crystal & space group & theory & result \\
\hline
Rh3PbBiS2 & R-3m & r²SCAN & shear modulus 41 GPa; Young's modulus 109 GPa \\
PtCaO$_3$ & P6$_3$22 & r²SCAN & shear modulus 47.2 GPa; Young's modulus 124 GPa; Poisson ratio 0.31; density 6.84 g/cm³; hydrostatic bulk modulus 101 GPa; universal anisotropy index 1.3 \\